First-principles data

Calculations on Li5CdO3 (space group P2/c, #13) with HSE yield a unit cell volume (36 atoms) of 382.3 Å³.
Calculations on TiNbRu2 (space group C2/m) with HISS yield a unit-cell volume (Z = 2) of 118.4 Å³ and a volume per atom of 14.80 Å³.
With r²SCAN, we obtain for Mg3CdS4 (space group Cmmm, #65) a unit cell volume of 292.9 Å³ and a number of formula units Z of 2.
Calculations on RuCuZn2 (space group Fm-3m, #225) with GGA-PBEsol yield a conventional cell volume of 203.7 Å³, a number of atoms in the cell of 16 and a volume per atom of 12.73 Å³.
Calculations on InZn5 (space group P4/mmm, #123) with HSE yield a unit-cell volume (6 atoms) of 103.1 Å³.
Calculations on Cd4SSe2Te (space group P-4m2, #115) with WC yield a cell volume V of 233.1 Å³, a number of formula units Z of 1 and a volume per atom of 29.14 Å³.
Calculations on hexagonal CsNiF3 (space group P6_3/mmc, #194) with r²SCAN+U yield a unit-cell volume of 175.9 Å³, a number of formula units Z of 2 and a volume per atom of 17.59 Å³.
Calculations on K4HgCdAsP (space group R3m, #160) with r²SCAN yield a cell volume (hexagonal axes) of 808.3 Å³ and a number of formula units Z of 3.
Calculations on ScCo3Al4 (space group Im-3m, #229) with MS-B86bl yield a unit cell volume of 216.6 Å³, a number of atoms in the cell of 16 and a volume per atom of 13.54 Å³.
With GGA-PBE, we obtain for CaSrTi2O6 (space group Fm-3m) a unit cell volume of 480.4 Å³ and a number of formula units Z of 4.
With MS-B86bl, we obtain for Co2B (space group I4/mcm, #140) a unit cell volume of 103.3 Å³ and a number of formula units Z of 4.
With GGA-PBE, we obtain for C15 Mg2La (space group Fd-3m, #227) a unit cell volume of 676.5 Å³ and a number of formula units Z of 8.
With r²SCAN, we obtain for Sr4Hg3Ga (space group Pmm2, #25) a unit-cell volume (Z = 1) of 261.8 Å³ and a volume per atom of 32.72 Å³.
Calculations on wurtzite GaP with GFN1-xTB (tight binding) yield a unit-cell volume of 90.16 Å³ and a number of atoms in the cell of 4.
Calculations on CuSe2NbO7 (space group Cmcm, #63) with PBE+D3(BJ) yield a cell volume V (Z = 4) of 592.1 Å³ and a volume per atom of 13.46 Å³.
Calculations on Nb2O5 (space group Pbam, #55) with PBE+D3(BJ) yield a unit cell volume of 234.5 Å³, a number of atoms in the cell of 14 and a volume per atom of 16.75 Å³.
With SevenNet-0 (machine-learned potential), we obtain for RbKO (space group F-43m, #216) a unit cell volume of 293.9 Å³ and a number of formula units Z of 4.
With GGA-PBEsol, we obtain for Ni3Cu3Sn2 (space group Pmm2) a unit cell volume (8 atoms) of 104.3 Å³ and a volume per atom of 13.04 Å³.
With r²SCAN, we obtain for VCrB4 (space group P6/mmm, #191) a cell volume V (6 atoms) of 47.16 Å³.
With GGA-PBEsol, we obtain for Sr2CN2BrI (space group Cm, #8) a conventional cell volume of 345.0 Å³ and a number of formula units Z of 2.
Calculations on Co2Pt2Cu (space group Imm2) with r²SCAN yield a cell volume (Z = 2) of 130.6 Å³.
With r²SCAN, we obtain for HfNb3Ru2Zn2 (space group I4mm, #107) a volume of the unit cell of 261.2 Å³, a number of formula units Z of 2 and a volume per atom of 16.33 Å³.
Calculations on Ga3P2As (space group P3m1, #156) with SevenNet-l3i5 (machine-learned potential) yield a volume of the unit cell (Z = 1) of 130.2 Å³ and a volume per atom of 21.69 Å³.
With revPBE, we obtain for orthorhombic LaRhO3 a conventional cell volume of 260.6 Å³ and a number of formula units Z of 4.
With GGA-PBEsol, we obtain for AlGa3O6 (space group R3) a conventional cell volume (hexagonal axes) of 282.9 Å³ and a number of formula units Z of 3.
With MACE-MPA-0 (machine-learned potential), we obtain for BaSnO2Se (space group P4/mmm, #123) a volume of the unit cell (Z = 1) of 102.9 Å³.
With DFT-LDA, we obtain for NaNbO3 (space group P4mm, #99) a cell volume V (Z = 1) of 60.36 Å³.
Calculations on Cu3SeS (space group R3) with MACE-MPA-0 (machine-learned potential) yield a cell volume (hexagonal axes) of 247.8 Å³ and a number of formula units Z of 3.
With GGA-PBE, we obtain for LaNi2P2 (space group I4/mmm, #139) a unit cell volume of 155.6 Å³ and a number of atoms in the cell of 10.
Calculations on Rh4Cu (space group R-3m, #166) with r²SCAN yield a volume of the unit cell (hexagonal axes) of 200.5 Å³ and a number of atoms in the cell of 15.
Calculations on MgHf2In3 (space group P4/mmm, #123) with GGA-PBEsol yield a conventional cell volume of 127.1 Å³, a number of formula units Z of 1 and a volume per atom of 21.19 Å³.
With GGA-PBEsol, we obtain for EuAs2O4I (space group P4/mmm) a unit cell volume of 125.0 Å³ and a number of atoms in the cell of 8.